HSE06 hybrid DFT predicts that Cs2RbBi2Br9 (space group P321) has a computed minimum vertical gap between the valence and conduction bands of 3.25 eV, a computed band gap including spin-orbit coupling of 2.30 eV and a computed smallest direct gap including spin–orbit coupling (SOC) of 2.50 eV.